Cu3Mo2O8(OH)2 (P-1, triclinic) (T/K = 300) was studied in r2SCAN, where its phononic part of the thermal conductivity equals 2.4 W m-1 K-1, its monoisotopic lattice thermal conductivity equals 2.4 W m-1 K-1, its lattice thermal conductivity at a crystallite size of 100 nm equals 2.0 W m-1 K-1, its lattice thermal diffusivity equals 0.99 mm²/s, its isochoric heat capacity per unit volume equals 2.38 MJ/(m³ K) and its heat-capacity-weighted anharmonic linewidth-to-frequency ratio in percent equals 3.7.

Within r2SCAN, a (101)-oriented film of WSi (approx. thickness 11 Å, C instead of the outermost Si) is found to have a work function of 4.93 eV.

The point defect Hf_Nb in MgNb2Ir2 (P4/mbm, tetragonal) (site fraction 1/12) was studied in HSE06, where its density of states N(E) averaged over approximately E_F ± 0.4 eV equals 0.403 states/eV per atom.

Mo5N4 (Cmmm, orthorhombic) was studied in r2SCAN, where its mean atomic volume equals 11.7 Å³/atom.